Computed values

According to DFT-r2SCAN, W2Be10C7 (R3m) has a cell volume per atom of 7.5 Å^3/atom. According to the study of a defect (r²SCAN+rVV10, against HSE06's band edges), Te on the I site in LaMgI5 (Cmcm) has a defect formation energy at mid-gap under the most favorable growth conditions of 0.93 eV. According to DFT-PBEsol, TiMo3 (Fm-3m) has an electron-phonon resistivity at 300 K of 7.2 μΩ·cm. At the DFT-r2SCAN level, ZrHS (P4/nmm) shows a total magnetic moment per atom of 0.00 μB/atom. According to DFT-r2SCAN, ScCuZn (Amm2) has a mass per unit volume of 6.19 g/cm³, an atomization energy per atom of 3.46 eV per atom and a DOS(EF) of 0.61 per eV per atom. According to DFT-r2SCAN, K2NiF4-type Ba2ZrS4 (remark: without LO-TO splitting) has a maximum zone-center phonon frequency (no LO-TO splitting) of 355 cm^-1. According to DFT-PBEsol, Pt2GeSi (P4mm) has a lowest q = 0 optical phonon frequency ν_opt (minus sign if imaginary) of 82.87 cm^-1, a basal-plane resistivity due to electron-phonon scattering at room temperature of 12.36 μΩ·cm, a phonon resistivity ρph parallel to c at room temperature of 12.41 μΩ·cm, a dimensionless electron–phonon coupling λel-ph of 0.205 and an electron mean free path (EMFP) at room temperature of 18.53 nm. At the r²SCAN+rVV10 level, BaFe2S3 (Amm2) shows a total magnetic moment per atom of 0.00 μB/atom.